crystal & symmetry & method & position of the strongest infrared absorption band [cm-1] & IR intensity of the most intense mode [km/mol] & total infrared absorption intensity [km/mol] & highest longitudinal-optic (LO) polar mode frequency [cm-1] \\
\hline
ZnP & Pbca, No. 61 & r2SCAN meta-GGA & 301 & 138 & 557 & 329 \\